At the r2SCAN+SOC level, Rb2HgCdCl6 [#87] shows a valence-band spin splitting Δv of 0.00 meV, a spin-splitting parameter α of the valence band of 0.00 eV Å, a conduction-band spin splitting Δc of 0.00 meV and a spin-splitting coefficient α for conduction electrons of 0.00 eV Å.
According to DFT-r2SCAN, the (100) surface of Ca5Sn3O [I4/mcm] has an E_vac − EF of 3.09 eV.
According to DFT-PBEsol, ordered SrS0.2Se0.8 [#139] (at 1 GPa) (remark: without LO-TO splitting) has a highest optical phonon frequency at Γ of 235 cm^-1.
At the DFT-r2SCAN level, NaCuMgS2 [#13] shows a copper 3d occupation number per atom of 9.7, a Cu 3d-band center vs. VBM (occupied states) of -1.50 eV, a sulfur 3p occupation number per atom of 5.2 and a S 3p-band center vs. VBM (occupied states) of -2.33 eV.